First-principles data

compound & theory & remark & result \\
\hline
NaCl-type TmN(100) with an orthorhombic Sr₂PdO₃(001) overlayer & r2SCAN+rVV10 & - & separation work 1.34 J/m²; shortest interfacial contact distance 2.28 Å; interfacial dipole shift -1.38 eV \\
rhombohedral MgCO₃(101̄4) with an orthorhombic Si₂CN₄(100) overlayer & r2SCAN+rVV10 & - & separation work 0.83 J/m²; shortest interfacial contact distance 1.76 Å; interfacial dipole shift 1.49 eV \\
rhombohedral Al₂O₃(0001) with a trigonal Pr₂O₂S(0001) overlayer & r2SCAN+rVV10 & - & separation work 1.80 J/m²; shortest interfacial contact distance 1.78 Å; interfacial dipole shift -0.754 eV \\
cubic LaAlO₃(110) with an orthorhombic La₃TaO₇(001) overlayer & r2SCAN+rVV10 & - & separation work 1.61 J/m²; shortest interfacial contact distance 2.00 Å; interfacial dipole shift 0.359 eV \\
BeO(112̄0)–Pd(111) interface & r2SCAN+rVV10 & this method failed a lab check: a work of adhesion's change between two substrates & ideal work of separation (W_sep) 0.940 J/m²; W_adh (upper limit 2 × metal surface energy) 0.945 J/m²; angle of contact 120 degrees \\
Pm-3m MgPd(100) on P63/mmc CrSb(10-10) & r2SCAN+rVV10 & - & separation work 2.64 J/m²; shortest interfacial contact distance 2.59 Å; contact potential difference V_CPD -0.44 eV \\
TiAl3-type NbGa₃(101) with a rhombohedral SrSn₂As₂(0001) overlayer & r2SCAN+rVV10 & - & separation work 1.40 J/m²; shortest interfacial contact distance 2.64 Å; contact potential difference V_CPD -0.729 eV \\
orthorhombic Ca₃SiO(110) with a hexagonal ZnO(0001)A overlayer & r2SCAN+rVV10 & - & separation work 2.29 J/m²; shortest interfacial contact distance 2.27 Å \\
orthorhombic CoB(110) with a hexagonal VB₂(101̄1) overlayer & r2SCAN+rVV10 & - & separation work 3.84 J/m²; shortest interfacial contact distance 1.69 Å; contact potential difference V_CPD -0.58 eV \\
cubic MgAl₂O₄(111) with a hexagonal Cr₂AlC(0001) overlayer & r2SCAN+rVV10 & this method failed a lab check: work of separation & separation work 2.91 J/m² \\
tetragonal TiAlN₂(001) [rock salt (100)] with a monoclinic MoTe₂(001) overlayer & r2SCAN+rVV10 & - & separation work 1.08 J/m²; shortest interfacial contact distance 2.78 Å; contact potential difference V_CPD 3.03 eV \\
γ-Sr₂GeSe₄(010) with a tetragonal Ba₄As₂O(001) overlayer & r2SCAN+rVV10 & - & separation work 0.53 J/m²; shortest interfacial contact distance 3.03 Å; interfacial dipole shift 0.23 eV \\
cubic Bi₄Si₃O₁₂(110) with a cubic RbI(110) overlayer & r2SCAN+rVV10 & - & separation work 0.59 J/m²; shortest interfacial contact distance 2.73 Å; interfacial dipole shift -0.74 eV \\
orthorhombic Ag₃Sn(100) with a cubic HfB₁₂(111) overlayer & r2SCAN+rVV10 & - & separation work 2.13 J/m²; shortest interfacial contact distance 2.26 Å; contact potential difference V_CPD 0.76 eV \\
cubic ScNiSb(110) with a cubic CdSe(110) overlayer & r2SCAN+rVV10 & - & separation work 1.67 J/m²; shortest interfacial contact distance 2.46 Å; interfacial dipole shift 0.36 eV \\
wurtz-stannite AgCd₂GaS₄(100) with a zircon GdVO₄(100) overlayer & r2SCAN+rVV10 & - & separation work 0.59 J/m²; shortest interfacial contact distance 2.28 Å; interfacial dipole shift -0.29 eV \\
tetragonal NbRu(111) with a face-centered cubic Al(100) overlayer, coincidence cell 4 & r2SCAN+rVV10 & - & separation work 4.32 J/m²; shortest interfacial contact distance 2.41 Å; contact potential difference V_CPD -0.118 eV \\
Fm-3m TiN(100) on P6/mmm YSi2(10-10) & r2SCAN+rVV10 & - & separation work 1.17 J/m²; shortest interfacial contact distance 1.89 Å; contact potential difference V_CPD -1.74 eV \\
orthorhombic Rb₂P₃(111) with a cubic TiN(100) overlayer & r2SCAN+rVV10 & this method failed a lab check: work of separation & separation work 0.527 J/m² \\
Cmcm TiSi2(010) on I41/a BaMoO4(001) & r2SCAN+rVV10 & this method failed a lab check: work of separation & separation work 1.41 J/m² \\
R-3m CdCl2(0001) on Fm-3m ThO2(111) & r2SCAN+rVV10 & - & separation work 0.417 J/m²; shortest interfacial contact distance 3.27 Å; interfacial dipole shift -0.359 eV \\
cubic PoO₂(111) with a trigonal Mg₃Sb₂(0001) overlayer & r2SCAN+rVV10 & - & separation work 1.43 J/m²; shortest interfacial contact distance 1.91 Å; interfacial dipole shift -2.07 eV \\
tetragonal Ba₂ZnN₂(001) with an orthorhombic PdSe₂(001) overlayer & r2SCAN+rVV10 & - & separation work 0.78 J/m²; shortest interfacial contact distance 3.33 Å; interfacial dipole shift 3.36 eV \\
cubic VH₂(111) with a face-centered cubic Rh(111) overlayer & r2SCAN+rVV10 & - & separation work 3.48 J/m²; shortest interfacial contact distance 1.88 Å; contact potential difference V_CPD 0.783 eV \\